Computed values

Calculations on a 2D form of Pd$_{3}$SeS$_{5}$ with PBEsol yield a nearest-neighbor distance averaged over all atoms of 2.379 Å, an out-of-plane distance between the outermost atoms of 2.582 Å, a lattice parameter a of 6.112 Å and a mean Pd–neighbor distance (6 nearest neighbors) of 2.387 Å.